Within the RPA on a reaction (on r2SCAN's orbitals), CrF$_3$ (chromium(III) fluoride) in R$\bar{3}$c is found to have a mean voltage with Li down to 1.5 V by the RPA of 2.47 V.